NaNd2O6Os [P21/c] by a study of an altermagnet's splitting in HSE06 (with r2SCAN's k-mesh correction) (remark: from a coarse k-mesh) -> average altermagnetic spin splitting (HSE06) 0.016 eV
HfS4Sn [I-4] by PBEsol -> cell length a 5.652 Å, c-axis lattice parameter 10.39 Å, mass density 4.257 g/cm3, mean NN distance 2.391 Å
Al(CO3)(OH) [Cc] by HSE06 -> calculated band-gap energy 7.05 eV
B2CsO6Ta [Amm2] by r2SCAN+rVV10 -> net magnetization 0.00 μB/atom
AsKSn [P63mc] by PBEsol -> ΔEf -0.39 eV/atom
Nowotny–Juza AsLiMg by PET-OMAD-S (machine-learned potential) -> bulk modulus K 51 GPa
Li2GeWO6 [R3] by r2SCAN+rVV10 -> net magnetization 0.00 μB/atom
AlNi2Sc [Fm-3m], neutral Ni vacancy defect (Vac_Ni) by r2SCAN -> vacancy-induced change in total magnetic moment 0.00 μB